First-principles data

Formula & Symmetry & System & Theory & Result \\
\hline
Sr$_{8}$Sn$_{2}$Si & C2/m, #12 & - & DFT (r2SCAN) & energy above hull 95 meV/atom; cohesive energy 2.76 eV/atom; states at Fermi level 0.36 per eV per atom; unenhanced Sommerfeld coefficient 9.2 mJ/(mol K²); density 3.70 g/cm³; formation energy with spin-orbit coupling -0.442 eV/atom \\
La$_{2}$CuSbSe$_{4}$S & Pnma, #62 & - & r2SCAN+rVV10, harmonic & ratio of the lowest phonon gap's upper edge to its lower (1 if there is no gap) by r2SCAN 1.07; zero-point energy by r2SCAN 23.3 meV per atom; vibrational entropy at 298 K by r2SCAN 376.2 J/(mol K) \\
Y$_{4}$ScPd$_{5}$ & P4/mmm, #123 & - & DFT (r2SCAN) & energy above hull 35 meV/atom; cohesive energy 4.98 eV/atom; states at Fermi level 0.60 per eV per atom; unenhanced Sommerfeld coefficient 14.0 mJ/(mol K²); density 7.48 g/cm³ \\
YRh$_{2}$Ge$_{2}$ & I4/mmm, #139 & - & DFT (r2SCAN) & isochoric heat capacity (50 K) 33.5 J/(mol K); isochoric heat capacity (100 K) 78.0 J/(mol K); isochoric heat capacity (200 K) 109.0 J/(mol K); isochoric heat capacity (298 K) 117.0 J/(mol K); isochoric heat capacity (600 K) 123.0 J/(mol K); isochoric heat capacity (1000 K) 124.0 J/(mol K) \\
orthorhombic perovskite sodium antimonate (NaSbO3) & - & - & r2SCAN, harmonic & ratio of the lowest phonon gap's upper edge to its lower (1 if there is no gap) by r2SCAN 1.17; zero-point energy by r2SCAN 66.2 meV per atom; vibrational entropy at 298 K by r2SCAN 94.0 J/(mol K) \\
LaFeIrGe$_{2}$ & I$\bar{4}$m2, #119 & - & DFT (r2SCAN) & energy above hull 77 meV/atom; cohesive energy 5.33 eV/atom; states at Fermi level 0.43 per eV per atom; unenhanced Sommerfeld coefficient 5.10 mJ/(mol K²); density 9.49 g/cm³; formation energy with spin-orbit coupling -0.636 eV/atom \\
Ru$_{2}$Co$_{2}$Ni$_{3}$ & Cmmm, #65 & on the lattice of Fe2Co2Ni3 & PBEsol+DMFT & electronic heat capacity coefficient γ 75.81 mJ/(mol K²) \\
Mn2FeSbO6 & P21/c & - & r2SCAN+U & isochoric heat capacity (50 K) 28 J/(mol K); isochoric heat capacity (100 K) 81 J/(mol K); isochoric heat capacity (200 K) 157 J/(mol K); isochoric heat capacity (298 K) 195 J/(mol K); isochoric heat capacity (600 K) 233 J/(mol K); isochoric heat capacity (1000 K) 243 J/(mol K) \\